Calculated properties

When GaAl<sub>2</sub>As<sub>3</sub> in Cc, #9 is calculated with HSE06 with spin–orbit coupling, the undoped Seebeck coefficient with scattering by density of states (900 K) is -341 μV/K.